{"formula": "In2AlSb3", "sg": "I-4m2", "case": "(116) surface, ending in In2AlSb3 over In2AlSb3, from the bulk band edges", "xc": "r2SCAN+rVV10", "surface ionisation energy [eV]": 4.8}
{"formula": "half-Heusler YAuSn", "xc": "r²SCAN", "shear modulus of elasticity [GPa]": 46, "Young's modulus of elasticity [GPa]": 117}